Calculated properties

TiVO4 (Cmmm) | DFT-HSE06 | conventional cell volume: 119.8 Å³ | number of atoms in the cell: 12 | volume per atom: 9.980 Å³
Co9SnGe8 (P-6m2) | DFT-r2SCAN | conventional cell volume (18 atoms): 247.7 Å³